First-principles data

Crystal & Symmetry & Case & Method & Remark & Result \\
\hline
GeSe2 & Ibam & - & r²SCAN+rVV10 & - & mean electron effective mass 0.49 m_e \\
Cu4Ag2Au5 & C2/m & - & r2SCAN & - & reflectance (450 nm) 52 %; reflectance (550 nm) 63 %; reflectance (633 nm) 76 %; reflectance (650 nm) 80 % \\
Ba3HfZr2O9 & P-3m1 & evaluated at temperature T = 300 K & r2SCAN & - & lattice thermal conductivity (a) 4.8 W/(m K); lattice thermal conductivity (b) 4.8 W/(m K); lattice thermal conductivity (c) 4.3 W/(m K) \\
Y6TeO12 & R-3 & dysprosium atom occupying an yttrium lattice site, growth conditions most conducive to defect formation & r²SCAN with HSE06 band edges & further charges may be stable & formation energy with Fermi level at valence band top (charge 0) 0.07 eV \\
K4MgW3O12 & P-1 & - & r2SCAN & - & shear modulus 13.9 GPa; Young's modulus 35.7 GPa; Poisson ratio 0.28; density 4.36 g/cm³; hydrostatic bulk modulus 24.8 GPa; universal anisotropy index 1.2 \\
Sc4PtAl3 & P4/mmm & - & r2SCAN & metallic, and in good metals electrons carry most of the heat & bulk over shear modulus 2.07; longitudinal sound speed 5.56 km/s; transverse sound speed 3.01 km/s; mean sound speed 3.36 km/s; Debye temperature 377 K; minimum lattice thermal conductivity 0.91 W/(m K) \\
Mg2TeSe & Cm & - & r²SCAN+rVV10 & - & elastic constant (C46) 5.1 GPa \\
VRuFe4 & F-43m & lattice fixed to that of TaRuFe4 & TM & doubtful & density of states within about 0.2 eV of the Fermi level 1.210 states/eV per atom; spin polarisation near the Fermi level -25.83 %; largest spin moment on one atom 1.895 μB \\
CaGe/AlGaN2(0001) Schottky junction & - & - & r²SCAN with HSE06 band edges & this method failed its lab check & electron barrier 1.14 eV; hole barrier 3.05 eV \\
gold(111) in contact with potassium chloride (110) & - & - & r²SCAN+rVV10 & this method failed a lab check: a work of adhesion's change between two substrates & work of separation 0.41 J/m²; work of adhesion (at most twice the metal's surface energy) 0.41 J/m²; contact angle 132 degrees \\
CaTa2O6 (01-11) surface & P-3 & - & r2SCAN & - & surface energy 0.80 J/m2 \\
Tl3Bi2TiTe6 & C2/m & - & r²SCAN+rVV10 & - & mean spins with what they induce (Ti) 1 μB \\